Computed values

Sc3PdAu2In3 [P-62m] / r2SCAN / vibrational contribution to the free energy at 50 K 24 meV atom⁻¹ / vibrational contribution to the free energy at 100 K 19 meV atom⁻¹ / vibrational contribution to the free energy at 200 K -5 meV atom⁻¹ / vibrational contribution to the free energy at 298 K -41 meV atom⁻¹ / vibrational contribution to the free energy at 600 K -192 meV atom⁻¹ / vibrational contribution to the free energy at 1000 K -453 meV atom⁻¹
AgInSnS4 [Imma] / r2SCAN / vibrational contribution to the free energy at 50 K 34 meV atom⁻¹ / vibrational contribution to the free energy at 100 K 30 meV atom⁻¹ / vibrational contribution to the free energy at 200 K 11 meV atom⁻¹ / vibrational contribution to the free energy at 298 K -18 meV atom⁻¹ / vibrational contribution to the free energy at 600 K -150 meV atom⁻¹ / vibrational contribution to the free energy at 1000 K -384 meV atom⁻¹
CsCN5 [P21/c] / r2SCAN / vibrational contribution to the free energy at 50 K 117 meV atom⁻¹ / vibrational contribution to the free energy at 100 K 114 meV atom⁻¹ / vibrational contribution to the free energy at 200 K 101 meV atom⁻¹ / vibrational contribution to the free energy at 298 K 82 meV atom⁻¹ / vibrational contribution to the free energy at 600 K -1 meV atom⁻¹ / vibrational contribution to the free energy at 1000 K -158 meV atom⁻¹
MoMn2P12 [C2/c] / r2SCAN / vibrational contribution to the free energy at 50 K 61 meV atom⁻¹ / vibrational contribution to the free energy at 100 K 61 meV atom⁻¹ / vibrational contribution to the free energy at 200 K 54 meV atom⁻¹ / vibrational contribution to the free energy at 298 K 40 meV atom⁻¹ / vibrational contribution to the free energy at 600 K -41 meV atom⁻¹ / vibrational contribution to the free energy at 1000 K -206 meV atom⁻¹
BiInPt2Hf2 [I-42d] / r2SCAN / vibrational contribution to the free energy at 50 K 22 meV atom⁻¹ / vibrational contribution to the free energy at 100 K 17 meV atom⁻¹ / vibrational contribution to the free energy at 200 K -7 meV atom⁻¹ / vibrational contribution to the free energy at 298 K -43 meV atom⁻¹ / vibrational contribution to the free energy at 600 K -196 meV atom⁻¹ / vibrational contribution to the free energy at 1000 K -460 meV atom⁻¹
SrLaFeSnO6 [Pc] / r2SCAN+U / vibrational contribution to the free energy at 50 K 57 meV atom⁻¹ / vibrational contribution to the free energy at 100 K 55 meV atom⁻¹ / vibrational contribution to the free energy at 200 K 45 meV atom⁻¹ / vibrational contribution to the free energy at 298 K 26 meV atom⁻¹ / vibrational contribution to the free energy at 600 K -70 meV atom⁻¹ / vibrational contribution to the free energy at 1000 K -253 meV atom⁻¹
CrV4S8 [P63/mmc] / r2SCAN / vibrational contribution to the free energy at 50 K 53 meV atom⁻¹ / vibrational contribution to the free energy at 100 K 51 meV atom⁻¹ / vibrational contribution to the free energy at 200 K 42 meV atom⁻¹ / vibrational contribution to the free energy at 298 K 25 meV atom⁻¹ / vibrational contribution to the free energy at 600 K -68 meV atom⁻¹ / vibrational contribution to the free energy at 1000 K -249 meV atom⁻¹
Ta5Sb4 [I4/m] / r2SCAN / vibrational contribution to the free energy at 50 K 26 meV atom⁻¹ / vibrational contribution to the free energy at 100 K 21 meV atom⁻¹ / vibrational contribution to the free energy at 200 K -1 meV atom⁻¹ / vibrational contribution to the free energy at 298 K -34 meV atom⁻¹ / vibrational contribution to the free energy at 600 K -179 meV atom⁻¹ / vibrational contribution to the free energy at 1000 K -431 meV atom⁻¹